Compound & Symmetry & Theory & Result \\
\hline
FeNi$_2$ & C2/m & r²SCAN & shortest Fe–Ni bond length 2.46 Å; NN Ni–Ni separation 2.46 Å \\
P$_2$TeO$_7$ & P$\bar{1}$ & r²SCAN & shortest P–O bond length 1.48 Å; shortest Te–O bond length 1.97 Å \\
AgGa9Al2 & C2/m & r²SCAN & shortest Ag–Al bond length 2.70 Å; NN Ga–Ga separation 2.70 Å; shortest Ag–Ga bond length 2.71 Å \\
Y$_5$Ga$_3$ & C2/m & r²SCAN & NN Ga–Ga separation 2.83 Å; shortest Y–Ga bond length 3.01 Å \\
Ti$_4$Zn$_5$ & I4/mmm & r²SCAN & shortest Ti–Zn bond length 2.76 Å \\
HgMnSe$_2$ & R$\bar{3}$m & r²SCAN+rVV10 & shortest Mn–Se bond length 2.48 Å; shortest Hg–Se bond length 3.52 Å \\
CuMnCrS$_4$ & Imma & r²SCAN & shortest Cu–S bond length 2.26 Å; shortest Mn–S bond length 2.37 Å; shortest Cr–S bond length 2.39 Å \\
K$_2$LiTlSb$_2$ & Ibam & r²SCAN+rVV10 & shortest Li–Sb bond length 2.96 Å; shortest Tl–Sb bond length 2.98 Å; shortest K–Sb bond length 3.54 Å \\
CaYAuSe$_3$ & P2$_1$/m & r²SCAN & shortest Au–Se bond length 2.63 Å; shortest Y–Se bond length 2.86 Å; shortest Ca–Se bond length 3.00 Å \\
Hg2RhV2S6 & C2/m & r²SCAN+rVV10 & shortest V–S bond length 2.31 Å; shortest Rh–S bond length 2.38 Å; NN Hg–Hg separation 2.77 Å \\
Y$_3$FeSe & P2$_1$/m & r²SCAN & NN Fe–Fe separation 2.40 Å; shortest Y–Fe bond length 2.87 Å; shortest Y–Se bond length 2.98 Å \\